DFT results

formula; functional; remark; result; expt.
P63/mmc WSe2(0001) on P-3m1 La2O3(0001); r2SCAN+rVV10 with HSE06 band edges; -; "valence offset (film less substrate) 1.09 eV; conduction offset (film less substrate) -2.77 eV"; -
wurtzite-derived Zn₂PN₃(100) on cubic CdF₂(110); r2SCAN+rVV10 with HSE06 band edges; -; "valence offset (film less substrate) 2.85 eV; conduction offset (film less substrate) 1.84 eV"; -
B1 MgO(100) on hexagonal Li₃P(0001); r2SCAN+rVV10 with HSE06 band edges; -; "valence offset (film less substrate) -2.77 eV; conduction offset (film less substrate) 2.64 eV"; -
B1 LiF(100) on tetragonal LaOF(001); r2SCAN+rVV10 with HSE06 band edges; -; "valence offset (film less substrate) -2.73 eV; conduction offset (film less substrate) 2.72 eV"; -
cubic C(111) on hexagonal Si₃N₄(0001); r2SCAN+rVV10 with HSE06 band edges; -; "valence offset (film less substrate) 1.43 eV; conduction offset (film less substrate) 0.94 eV"; the interface of C with Si3N4: valence band offset 2.7 eV (C's edge is the higher, film, C is epitaxial graphene on 6H-SiC, XPS)
Pnma YF3(010) on F-43m AlSb(110); r2SCAN+rVV10 with HSE06 band edges; -; "valence offset (film less substrate) -7.15 eV; conduction offset (film less substrate) 1.61 eV"; -
rhombohedral BaTiF₆(112̄0) on trigonal HfS₂(0001); r2SCAN+rVV10 with HSE06 band edges; -; "valence offset (film less substrate) -3.76 eV; conduction offset (film less substrate) 1.03 eV"; -
cubic CdTe(110) on chalcopyrite-type ZnSnSb₂(110); r2SCAN+rVV10 with dielectric-dependent hybrid r2SCAN band edges; not checked against measurements; "valence offset (film less substrate) -0.95 eV; conduction offset (film less substrate) 0.34 eV"; -
t-HfO₂(100) on tetragonal CuAlS₂(110); r2SCAN+rVV10 with HSE06 band edges; -; "valence offset (film less substrate) -3.18 eV; conduction offset (film less substrate) -0.00975 eV"; -
trigonal MgAl₂C₂(0001) on spinel ZnCr₂O₄(111); r2SCAN+rVV10 with HSE06 band edges; -; "valence offset (film less substrate) 1.48 eV; conduction offset (film less substrate) -0.247 eV"; -
cubic SiGe(110) on tetragonal AlGaAs₂(100) [zincblende (110)], coincidence cell 3; hybrid DFT (HSE06); this method missed its lab check; "valence offset (film less substrate) 0.52 eV; conduction offset (film less substrate) -0.22 eV"; -
orthorhombic SrHfO₃(010) on cubic RuS₂(100); r2SCAN+rVV10 with HSE06 band edges; -; "valence offset (film less substrate) -1.23 eV; conduction offset (film less substrate) 2.76 eV"; -
tetragonal PrOCl(001) on tetragonal Ga₂AsP(100) [zincblende (110)]; r2SCAN+rVV10 with HSE06 band edges; 4f levels left out; "valence offset (film less substrate) -2.60 eV; conduction offset (film less substrate) 1.53 eV"; -
trigonal CaO₂H₂(0001) on tetragonal AcOCl(001); r2SCAN+rVV10 with HSE06 band edges; -; "valence offset (film less substrate) 1.48 eV; conduction offset (film less substrate) 1.94 eV"; -
cubic C(111) on hexagonal BN(0001); r2SCAN+rVV10 with HSE06 band edges; -; "valence offset (film less substrate) -1.16 eV; conduction offset (film less substrate) -1.37 eV"; -
P-3m1 ZrS2(0001) on P42/mnm SnO2(100); r2SCAN+rVV10 with HSE06 band edges; -; "valence offset (film less substrate) 1.98 eV; conduction offset (film less substrate) 0.798 eV"; -
P-4m2 AlGaAs2(001) [zincblende (100)] on I-42d ZnSnP2(100), fit 2; r2SCAN+rVV10 with HSE06 band edges; not checked against measurements; "valence offset (film less substrate) 0.09 eV; conduction offset (film less substrate) 0.12 eV"; -
cubic PbF₂(111) on cubic InP(111)B, coincidence cell 2; r2SCAN+rVV10 with HSE06 band edges; -; "valence offset (film less substrate) -2.93 eV; conduction offset (film less substrate) 1.12 eV"; -
zinc-blende BN(110) on orthorhombic GeS(100); r2SCAN+rVV10 with HSE06 band edges; -; "valence offset (film less substrate) -2.77 eV; conduction offset (film less substrate) 1.33 eV"; -
rhombohedral Cs₂O(0001) on tetragonal BaWO₄(112); r2SCAN+rVV10 with HSE06 band edges; -; "valence offset (film less substrate) 5.21 eV; conduction offset (film less substrate) 1.26 eV"; -
TiO₂(101) [I4₁/amd] on cubic PbSe(110); r2SCAN+rVV10 with HSE06 band edges; -; valence offset (film less substrate) -3.42 eV; -
cubic YNiBi(100) on monoclinic Y₂SiO₅(101̄); r2SCAN+rVV10 with HSE06 band edges; -; "valence offset (film less substrate) 5.09 eV; conduction offset (film less substrate) -1.25 eV"; -
orthorhombic perovskite BaTiO₃(100) on cubic CuBr(100), coincidence cell 2; r2SCAN+rVV10 with HSE06 band edges; -; "valence offset (film less substrate) -1.88 eV; conduction offset (film less substrate) -0.550 eV"; -
SiO₂(101) [P4₁2₁2] on hexagonal BN(0001); r2SCAN+rVV10 with HSE06 band edges; -; "valence offset (film less substrate) -2.64 eV; conduction offset (film less substrate) -0.61 eV"; -
cubic RbAu(110) on cubic CaSe(100); r2SCAN+rVV10 with HSE06 band edges; -; "valence offset (film less substrate) 1.55 eV; conduction offset (film less substrate) -1.12 eV"; -
Cmcm KCuO2(010) on I4/mcm KN3(112); r2SCAN+rVV10 with HSE06 band edges; -; "valence offset (film less substrate) -0.697 eV; conduction offset (film less substrate) -3.27 eV"; -
L-Mg₂NF(001) on antifluorite K₂Te(111); r2SCAN+rVV10 with HSE06 band edges; -; "valence offset (film less substrate) -0.121 eV; conduction offset (film less substrate) 0.770 eV"; -
cubic RbH(100) on B1 MgO(100); r2SCAN+rVV10 with HSE06 band edges; -; "valence offset (film less substrate) 0.78 eV; conduction offset (film less substrate) -2.01 eV"; -
Pnma SrCO3(100) on R-3m YOF(0001); r2SCAN+rVV10 with HSE06 band edges; -; "valence offset (film less substrate) -0.26 eV; conduction offset (film less substrate) -0.52 eV"; -
orthorhombic Au₂O₃(010) on anosovite-type Ta₃N₅(001); r2SCAN+rVV10 with HSE06 band edges; -; "valence offset (film less substrate) -1.02 eV; conduction offset (film less substrate) -0.75 eV"; -
I4/mmm Sr2TiO4(001) on P-4m2 InGaP2(100) [zincblende (110)]; r2SCAN+rVV10 with HSE06 band edges; -; "valence offset (film less substrate) -1.88 eV; conduction offset (film less substrate) -0.13 eV"; -
tetragonal CuBSe₂(110) on orthorhombic Ba₂ZnAs₂(110); r2SCAN+rVV10 with HSE06 band edges; -; "valence offset (film less substrate) -1.11 eV; conduction offset (film less substrate) 0.12 eV"; -